- rhombohedral TiMnCoNiSb2(11-20) surface (space group R3m): DFT-r2SCAN work function Φ 4.31 eV
- tetragonal TaIr4Sb(001) surface (space group I4/mmm): DFT-r2SCAN work function Φ 4.23 eV
- orthorhombic MnFe3Al2(110) surface (space group Cmmm), top layer half a plane of Fe, then Al, Fe and Mn: DFT-r2SCAN work function Φ 4.25 eV
- monoclinic Nb2O3(100) surface (space group C2/c): DFT-r2SCAN work function Φ 4.10 eV
- tetragonal FeCo2(110) surface (space group P4/mmm): RPBE work function Φ 4.63 eV
- rhombohedral TiWRe2(10-11) surface (space group R-3m): DFT-r2SCAN work function Φ 3.80 eV
- tetragonal Pd5AlGe(100) surface (space group P4/mmm), top layer half a plane of Pd2Al, then Pd3Ge: DFT-r2SCAN work function Φ 4.54 eV
- Ta8Fe (space group I4/mmm), (110) surface, ending in Ta2Fe over 3 Ta: DFT-r2SCAN work function Φ 4.49 eV
- Ni2PtSi4 (space group C2/m), (310) surface, no spin: DFT-r2SCAN work function Φ 4.68 eV
- orthorhombic PtSi (space group Pnma), (111) surface: DFT-r2SCAN work function Φ 5.14 eV [experiment: PtSi (Pnma): work function = 5.4 eV (approximate mid-value of reported values)]
- cubic U4Tc7Ge6(100) surface (space group Im-3m), top layer U4Tc2, then Ge: DFT-r2SCAN work function Φ 3.45 eV
- MnWN2 (space group P63/mmc), (0001) surface: DFT-r2SCAN work function Φ 3.32 eV
- WIr2Ga (space group P4/mmm), (110) surface, 8.0 Å film: DFT-HSE06 work function Φ 4.75 eV
- monoclinic VIr8Ni2(100) surface (space group C2/m), film 13.0 angstroms in thickness: DFT-PBEsol work function Φ 4.92 eV
- orthorhombic SrLaAu3(010) surface (space group Cmcm): DFT-PBEsol work function Φ 2.72 eV
- FeB (space group Cmcm), (010) surface, ending in Fe over B: DFT-r2SCAN work function Φ 4.43 eV [experiment: FeB (Pnma): work function = 3.6 eV]